Fe6RhIr in P4/mmm; r²SCAN; Rh local moment 1.04 μB; Ir local moment 0.86 μB
NiSc2B4O10 in P2_1/c; r²SCAN+U; Ni local moment 1.67 μB